Simulation summary

Within vdW-DF-cx, CaInBr3 (Cmcm) is found to have a magnetic moment per atom of 0.00 μ_B/atom.
Within r2SCAN meta-GGA, LaSc₅Zn₆ (P4/mmm) is found to have a magnetic moment per atom of 0.00 μ_B/atom.
KMnO₂ (Pmc2₁) was studied in r2SCAN+U+rVV10, where its magnetic moment per atom equals 0.00 μ_B/atom.
CaRh₃Si₂ (Imma) was studied in r2SCAN meta-GGA, where its magnetic moment per atom equals 0.00 μ_B/atom.
Within r2SCAN+rVV10, Tl₂Cu₂TiTe₄ (C2/m) is found to have a magnetic moment per atom of 0.00 μ_B/atom.
Within r2SCAN meta-GGA, Mn₂SiO₄ (I4̄) is found to have a magnetic moment per atom of 0.00 μ_B/atom.
Within r2SCAN meta-GGA, Ba3MgSb2O9 (P63/mmc) is found to have a magnetic moment per atom of 0.00 μ_B/atom.
Bi₂SeS₂ (P3m1) was studied in r2SCAN meta-GGA, where its magnetic moment per atom equals 0.00 μ_B/atom.
Within r2SCAN+rVV10, NaFe₄S₄ (Cm) is found to have a magnetic moment per atom of 0.00 μ_B/atom.
Within r2SCAN meta-GGA, CaHg(SeO₃)₂ (P2₁/c) is found to have a magnetic moment per atom of 0.00 μ_B/atom.
NaLi₂MoF₆ (R3) was studied in r2SCAN+U (remark: the magnetic order is undecided), where its magnetic moment per atom equals 0.30 μ_B/atom.
TaMoSe₄ (Cm) was studied in r2SCAN+rVV10, where its magnetic moment per atom equals 0.00 μ_B/atom.